[r2SCAN+U] MnHfO2F2 (I41md): magnetic moment per atom = 0.00 μB per atom
[r2SCAN+rVV10] potassium germyl (R3m): magnetic moment per atom = 0.00 μB per atom
[r²SCAN] SrB2C4 (Amm2): magnetic moment per atom = 0.00 μB per atom
[HSEsol] La3SbSe3 (Pnma): magnetic moment per atom = 0.00 μB per atom